chalcopyrite cadmium germanium phosphide | r²SCAN | hole effective mass mh* in the (001) plane: 0.47 m0 | m*h,∥c: 0.22 m0
tetragonal BaTiO3(100)/cubic InP(110) heterostructure | r2SCAN+rVV10 with HSE06 band edges | valence-band edge of BaTiO3 above that of InP: -1.97 eV | conduction-band edge of BaTiO3 above that of InP: -0.0640 eV
Ca3Ni3Ge [Cmcm] | r²SCAN | interband contribution to ε2 at 0.5 eV: 74 | interband contribution to ε2 at 0.75 eV: 33 | interband contribution to ε2 at 1 eV: 24 | interband contribution to ε2 at 1.25 eV: 22 | interband contribution to ε2 at 1.5 eV: 21 | interband contribution to ε2 at 2 eV: 12
Si2Te [Cmcm], at 300 K | r2SCAN+rVV10 | κph: 14 W m⁻¹ K⁻¹ | phonon thermal conductivity of the isotopically pure crystal: 15 W m⁻¹ K⁻¹ | lattice thermal conductivity at a grain size of 100 nm: 9.5 W m⁻¹ K⁻¹ | phonon thermal diffusivity: 10 mm²/s | constant-volume heat capacity: 1.38 MJ/(m³ K) | heat-capacity-weighted anharmonic linewidth (% of frequency): 0.76
Ti3OsB4 [Pmmm], partner: Cu(111) | r²SCAN | work of adhesion Wad on Cu(111) (r2SCAN): 3.50 J/m²
La14YAl [P4/mmm] | r²SCAN | C11: 51.9 GPa | C12: 8.1 GPa | C13: 20.4 GPa | C33: 35.2 GPa | C44: 22.0 GPa | C66: 10.9 GPa
Nb2P [Pnma] | r²SCAN | E_f: -0.88 eV per atom
Ti6TaMo2 [C2/m] | r²SCAN | average Bader volume per Ti atom: 13.9 Å^3 | average Bader volume per Ta atom: 20.6 Å^3 | average Bader volume per Mo atom: 23.5 Å^3
CoHfF6 [R-3] | r2SCAN+U | m*h,∥c: 39 m0
SnSeTe [P1] | rev-vdW-DF2 | ρ_calc: 6.386 g/cm3 | average nearest-neighbor distance ⟨dNN⟩: 2.868 Å | lattice parameter a: 6.998 Å | b lattice parameter: 7.207 Å | c-axis lattice parameter: 8.192 Å | avg. NN distance at the Sn site (8 neighbors): 3.208 Å
Rb2CuRhCl6 [Fm-3m] | r²SCAN | ΔE(VB1–VB2): 0.00 eV
Ag2AuAsSe4 [I-4] | r2SCAN+rVV10 | E_f: 0.00 eV per atom
Ra3In4O9 [R-3m] | r²SCAN | ΔE(VB1–VB2): 0.00 eV
Ir2HgGa [Fm-3m] | vdW-DF-cx | c44: 42.49 GPa | Hill-averaged Poisson ratio: 0.419 | isotropic aggregate VP: 3.960 km/s | vt (polycrystal): 1.477 km/s | θD from elastic constants: 199.5 K
beta-gallium oxide [C2/m], Mg_Ga–Ga_i complex | r²SCAN | (2+/0) CTL above the VBM: 3.25 eV
TiW2Ru [Immm] | PET-MAD-S 1.6 (machine-learned potential) | minimum optical phonon frequency ω_min at the Γ point (imaginary modes negative): 137.8 1/cm
Co(NO3)2·2H2O [P21/c] | r2SCAN+U+rVV10 | number of 3d electrons per cobalt atom in filled states: 7.2 | DOS-weighted average of E − E_VBM over occupied Co 3d states: -2.06 eV | number of 2p electrons per nitrogen atom in filled states: 1.8 | DOS-weighted average of E − E_VBM over occupied N 2p states: -8.14 eV | number of 1s electrons per hydrogen atom in filled states: 0.4 | DOS-weighted average of E − E_VBM over occupied H 1s states: -7.33 eV
Ca3Rh8B6 [Fmmm], holes in the valence band | r2SCAN with spin–orbit coupling (remark: The undoped crystal's own electrons and holes change the coefficient by 10 μV/K or more up to 10²¹ per cm³ at 300 K, up to 10²¹ at 600 K and up to 10²¹ at 900 K, and the second set's often at heavier doping and lower temperature too. Those values, of which some even have their sign reversed, hang on the overlap, and on giving electrons and holes the same relaxation time. r2SCAN can close a real gap) | thermoelectric power (TEP) at 600 K with doping of 1e+18 per cubic centimetre: -1 μV K⁻¹ | thermoelectric power (TEP) at 600 K with doping of 1e+19 per cubic centimetre: -1 μV K⁻¹ | thermoelectric power (TEP) at 600 K with doping of 1e+20 per cubic centimetre: -1 μV K⁻¹ | thermoelectric power (TEP) at 600 K with doping of 1e+21 per cubic centimetre: -4 μV K⁻¹
Na9U3Si4O20F2 [P2/m] | r2SCAN+U | EFG Vzz (Si): 2.58 ×10²¹ V/m² | Si quadrupolar asymmetry parameter ηQ: 0.52 | EFG Vzz (F): 1.95 ×10²¹ V/m² | F quadrupolar asymmetry parameter ηQ: 0.15
Y6Al2O [Fm-3m], spin-orbit: if heavy | r2SCAN with the coupling to phonons | Sommerfeld coefficient γ (r2SCAN, SOC-corrected where applicable): 23.12 mJ/(mol K²)
CuAu-I ordered In0.5Ga0.5As [P-4m2], Si_Ga–H_i complex, an ordered alloy | r²SCAN (remark: Si_Ga–H_i(+2) can rearrange into a lower defect) | metastable (2+/+) CTL above the VBM: 0.35 eV
Mg5AgIn [P4/mmm] | MACE-MPA-0 (machine-learned potential) | c44: 26.31 GPa | Hill-averaged Poisson ratio: 0.293 | isotropic aggregate VP: 4.144 km/s | vt (polycrystal): 2.243 km/s | θD from elastic constants: 263.4 K
Hf2BSb [P63/mmc] | r²SCAN | unscreened intraband plasma energy: 4.68 eV | lowest-energy plasmon: 18.36 eV | −ε′/ε″ (633 nm): 0.16 | αs (opaque sample): 45 % | daylight transmittance of a 10 nm film: 29 % | spectral width of the indefinite-permittivity range: 0.00 eV
chalcopyrite lithium indium diselenide [I-42d], n-type carriers | r2SCAN with spin–orbit coupling | (S²σ/τ)_max at room temperature: 2.0 ×10¹⁰ W/(m K² s) | (S²σ/τ)_max at T = 600 K: 5.3 ×10¹⁰ W/(m K² s) | (S²σ/τ)_max at T = 900 K: 9.2 ×10¹⁰ W/(m K² s)